Computed values

Calculations on an indium vacancy (V$_{\mathrm{In}}$) in ordered CuIn$_{0.5}$Al$_{0.5}$Se$_2$ (space group I$\bar{4}$2m) (Δμ at the growth limit of lowest defect ΔH$_f$) with r2SCAN with HSE06 band edges (remark: further charges may be stable) yield a defect formation energy at mid-gap of 2.00 eV.
Calculations on F on O's site in cubic Sc2O3 (space group Ia-3) (in the growth that favours it most) with r2SCAN with HSE06 band edges yield a defect formation energy at mid-gap of -1.57 eV.